Simulation summary

Ba7SnB6O18 [R-3, no. 148] | DFT-r2SCAN | cell volume (hexagonal axes) 1429 Å³ | number of formula units Z 3 | volume per atom 14.89 Å³
In3Al2NAs4 [R3m] | PET-OMat-S (machine-learned potential) | cell volume (hexagonal axes, Z = 3) 728.0 Å³